First-principles data

* WPt3CuAg (I4/mmm): DFT-PBEsol unit cell volume (Z = 4) 354.5 Å³
* YFeC (P42/mmc): DFT-r2SCAN unit cell volume 95.82 Å³, number of atoms in the cell 6
* Sc2InSe (R3m): mBEEF unit cell volume (hexagonal axes) 271.8 Å³, number of formula units Z 3
* strontium metatantalate (P-31m): DFT-r2SCAN unit cell volume (Z = 1) 130.4 Å³
* Cs2SrCdAs2 (P-4m2): PBEsol+D3 unit cell volume (6 atoms) 200.6 Å³, volume per atom 33.43 Å³
* Zr2AgC (P63/mmc): DFT-PBEsol unit cell volume 134.6 Å³, number of atoms in the cell 8, volume per atom 16.82 Å³
* CaPd2F11 (I4/mcm): DFT-r2SCAN unit cell volume (Z = 4) 785.1 Å³
* zinc-blende cadmium(II) telluride: DFT (LDA) unit cell volume 263.6 Å³, number of formula units Z 4